formula, symmetry, case, method, cleavage energy [J m-2]
monoclinic CuGaI4, #12, "2D form, N = 2 layers", PBE+D3(BJ), 0.3